Q: What does the study of a defect (r2SCAN, against HSE06's band edges) give for a silicon substitutional on selenium in Ge$_{4}$SeSnTe$_{4}$ [R3m]?
A: The defect's formation energy in mid-gap, under the growth that favours it is 1.80 eV.

Task: estimate the r²SCAN result for V3Ru5 [Cmmm].
Answer: colour CIELAB (L*) 86, colour CIELAB (a*) 0.00, colour CIELAB (b*) -1 and colour CIELAB (C*) 1

Q: What does r²SCAN give for YAlCO [P63mc]?
A: The gap slope with pressure is 0.2 meV/GPa, the computed gap slope with log volume is -0.04 eV, the computed least direct gap slope with log volume is -0.32 eV and the hydrostatic bulk modulus is 163 GPa.

Q: What does r2SCAN+rVV10 give for Sb$_{2}$SeY$_{3}$ [Immm] (remark: metallic, and in good metals electrons carry most of the heat)?
A: The bulk over shear modulus is 1.60, the longitudinal sound speed is 4.70 km/s, the transverse sound speed is 2.74 km/s, the mean sound speed is 3.04 km/s, the Debye temperature is 300 K and the minimum lattice thermal conductivity is 0.62 W/(m K).

Task: estimate the HSE result for the (100) surface of β-MnO2 [P42/mnm] (ending in O over Mn, from the bulk band edges).
Answer: surface ionization energy 8.66 eV

Q: What does SCAN+rVV10 give for the (001) facet of CaMg$_{4}$Pd$_{2}$ [P4$_{2}$/mnm] (6.6 Å slab) (remark: doubtful: it includes the strain energy of another functional's geometry)?
A: The surface energy is 1.10 J/m².

Task: estimate the r²SCAN result for C$_{19}$H$_{13}$ClO [Pc].
Answer: r2SCAN gap without the coupling 2.22 eV

Task: estimate the r2SCAN+rVV10 with HSE06 band edges result for a germanium-on-lanthanum antisite in CuGeLa$_{3}$Se$_{7}$ [P6$_{3}$] (remark: further charges may be stable).
Answer: transition level above valence band (0/-1) 0.10 eV and transition level below conduction band (0/-1) 2.04 eV

Task: estimate the r²SCAN result for MgRh$_{3}$Zr$_{2}$ [Cmmm].
Answer: bulk modulus 161 GPa

Task: estimate the r²SCAN result for Y6ZnIn [I4/mmm].
Answer: electrons per atom (filled shells, Y 4d) 2.1, band centre from the Fermi level (filled shells, Y 4d) -1.14 eV, electrons per atom (filled shells, Zn 3d) 10, band centre from the Fermi level (filled shells, Zn 3d) -7.15 eV, electrons per atom (filled shells, In 5s) 1.2 and band centre from the Fermi level (filled shells, In 5s) -5.82 eV

Q: What does r²SCAN give for Ba5Ga5Sn [P-6m2]?
A: The electrons per atom (filled shells, Sn 5s) is 1.7, the band centre from the Fermi level (filled shells, Sn 5s) is -6.41 eV, the electrons per atom (filled shells, Sn 5p) is 4.3 and the band centre from the Fermi level (filled shells, Sn 5p) is -1.06 eV.

Task: estimate the r²SCAN result for S$_{2}$Sc$_{5}$Se$_{5}$ [C2/m].
Answer: resistivity times mean free path along worst axis 194 ×10⁻¹⁶ Ω m²

Q: What does r2SCAN+rVV10 with HSE06 band edges give for the Ba$_{2}$In$_{2}$O$_{5}$(100) (Ima2)/CaBr$_{2}$(010) (Pnnm) interface?
A: The valence offset (film less substrate) is 0.87 eV and the conduction offset (film less substrate) is -2.84 eV.

Q: What does r2SCAN+U+rVV10 give for F$_{11}$OV$_{3}$ [P1]?
A: The electrons per atom (filled shells, V 3d) is 2.7, the band centre from the valence band top (filled shells, V 3d) is -4.23 eV, the electrons per atom (filled shells, O 2p) is 4.5, the band centre from the valence band top (filled shells, O 2p) is -3.47 eV, the electrons per atom (filled shells, F 2p) is 5.5 and the band centre from the valence band top (filled shells, F 2p) is -3.91 eV.

Q: What does r²SCAN give for La3Ge3Si2 [Cmcm]?
A: The electrons per atom (filled shells, Ge 4p) is 2.7, the band centre from the Fermi level (filled shells, Ge 4p) is -3.11 eV, the electrons per atom (filled shells, Si 3p) is 2.7 and the band centre from the Fermi level (filled shells, Si 3p) is -3.29 eV.

Task: estimate the r²SCAN result for sodium monoxide [Fm$\bar{3}$m].
Answer: rms displacement along one axis at 0 K (Na) 0.063 Å and rms displacement along one axis at 0 K (O) 0.062 Å

Task: estimate the r²SCAN result for Fe$_{4}$Pd$_{4}$Rh [I4/mmm].
Answer: density 10 g/cm³

Q: What does r2SCAN with HSE06 band edges give for an oxygen vacancy in FLuO$_{3}$Se [P2$_{1}$/m] (Wyckoff position 2e at (0.08, 0.25, 0.47)) (remark: further charges may be stable)?
A: The emission width at 300 K (electron capture at charge +1) is 0.70 eV.

Task: estimate the r²SCAN result for V3Pd5 [Cmmm].
Answer: resistivity times mean free path along worst axis 17.2 ×10⁻¹⁶ Ω m²

Task: estimate the r2SCAN+rVV10 result for Bi$_{2}$In$_{6}$Rh [P$\bar{6}$2m].
Answer: states at the Fermi level per eV per atom of its element (Rh 4d) 0.42, states at the Fermi level per eV per atom of its element (In 5s) 0.13, states at the Fermi level per eV per atom of its element (In 5p) 0.23, states at the Fermi level per eV per atom of its element (Bi 6s) 0.060 and states at the Fermi level per eV per atom of its element (Bi 6p) 0.41

Q: What does HSE give for Li$_{4}$O$_{6}$PbTi [C2]?
A: The computed least direct gap is 3.93 eV, the computed band gap with spin-orbit coupling is 3.74 eV and the computed least direct gap with spin-orbit coupling is 3.94 eV.

Task: estimate the r²SCAN result for α-As$_{3}$V$_{4}$.
Answer: density 6.62 g/cm³, energy above competing phases 23 meV/atom, cohesive energy 4.51 eV/atom and states at Fermi level 0.51 per eV per atom

Task: estimate the r2SCAN+SOC result for the (100) facet of Ag$_{4}$AuIn [Cmmm] (6.1 Å slab) (remark: doubtful).
Answer: density of states within about 0.2 eV of the Fermi level 0.295 states/eV per atom

Q: What does r2SCAN with HSE06 band edges give for a nitrogen-on-aluminum antisite in Al$_{5}$C$_{3}$N [P6$_{3}$/mmc] (Wyckoff 4f, x = 1/3, y = 2/3, z = 0.05) (remark: further charges may be stable)?
A: The unpaired electrons (charge 0) is 0.00, the unpaired electrons (charge -3) is 1 and the unpaired electrons (charge -4) is 0.00.

Q: What does r²SCAN give for AgPd$_{5}$ [C2/m] ((001) plane strained biaxially by +2%)?
A: The longest distance from Pd to its first shell of neighbours is 2.887 Å and the strain normal to the (001) plane is -1.794 %.

Task: estimate the HSE result for an oxygen vacancy in zinc monoxide [F$\bar{4}$3m] (remark: further charges may be stable).
Answer: transition level above valence band (+2/0) 1.50 eV and transition level below conduction band (+2/0) 0.91 eV

Q: What does r²SCAN give for NaTe [R3m]?
A: The computed band gap is 0.41 eV.

Q: What does r2SCAN+D4 give for the (001) facet of α-BaCu$_{2}$S$_{2}$ (10.2 Å slab)?
A: The surface ionization energy is 2.69 eV.

Task: estimate the r2SCAN+rVV10 result for the La-terminated X1 oxyorthosilicate-structured La$_{2}$SiO$_{5}$(010)–Ir(001) interface (remark: this method failed a lab check: a work of adhesion's change between two substrates).
Answer: work of separation 1.30 J/m², work of adhesion (at most twice the metal's surface energy) 1.30 J/m² and contact angle 129 degrees

Q: What does r2SCAN+U give for Li$_{3}$Ni$_{2}$O$_{6}$Sb [Fddd]?
A: The bulk modulus is 126 GPa.

Q: What does r2SCAN+rVV10 give for Cu(100) (Fm$\bar{3}$m) with a Pd(100) (Fm$\bar{3}$m) overlayer?
A: The work of separation is 3.72 J/m², the shortest distance across is 2.45 Å and the contact potential is 0.508 eV.

Q: What does HSE give for Bi$_{4}$Mg$_{2}$O$_{15}$PbTi$_{3}$ [R3c]?
A: The computed least direct gap is 4.13 eV, the computed band gap with spin-orbit coupling is 3.75 eV, the density is 7.77 g/cm³ and the energy above competing phases is 30 meV/atom.